{"compound": "As5 Te1 Y6", "space_group": "#12", "method": "r²SCAN+rVV10", "DOS at EF [per eV per atom]": 0.17}
{"compound": "Mn4 Ta5 Ti1", "space_group": "#123", "method": "DFT (r2SCAN)", "DOS at EF [per eV per atom]": 0.40}
{"compound": "V", "space_group": "Pm-3n", "method": "DFT (r2SCAN)", "DOS at EF [per eV per atom]": 0.75}
{"compound": "Cu4 Ga6 Sr1", "space_group": "#187", "method": "DFT (r2SCAN)", "DOS at EF [per eV per atom]": 0.28}
{"compound": "As1 Ba2 Bi3 Pd4", "space_group": "#115", "method": "r²SCAN+rVV10", "DOS at EF [per eV per atom]": 0.54}
{"compound": "Cu1 Li4 Pu3 Se8", "space_group": "#12", "method": "DFT (r2SCAN)", "DOS at EF [per eV per atom]": 0.47}
{"compound": "Ca4 Mn1 N8 Ta3", "space_group": "#166", "method": "DFT (r2SCAN)", "DOS at EF [per eV per atom]": 0.25}
{"compound": "La1 Ru4 Y1", "space_group": "#160", "method": "DFT (r2SCAN)", "DOS at EF [per eV per atom]": 1.02}